Calculations on Bi2TiO5 (bismuth titanium oxide) in Cmc2_1, #36 with HSEsol, of the electrons alone, at long wavelengths yield a refractive index of 2.196 and a birefringence of 0.012.
Calculations on zinc-blende BP in F-43m with revPBE (remark: of the electrons alone, at long wavelengths) yield a refractive index of 3.03 and a birefringence of 0.000. In the lab, it shows a refractive index of 3.3 (at 496 nm, 298 K, Brewster angle).
With r²SCAN with independent particles and r²SCAN's gap, at long wavelengths, we obtain for Be3Al2Si6O18 in P6/mcc (on the r2SCAN structure) a refractive index of 1.57 and a birefringence of 0.00283. Experimentally, it has a refractive index of 1.56 (beryl, mean of principal indices) and a size of the birefringence of 0.006 (beryl, single crystal, at 589 nm).